Simulation summary

Task: estimate the DFT-HSE06 result for Li3CdTi4Al4Ga4 [Fmm2].
Answer: cell volume V (Z = 4) 997.0 Å³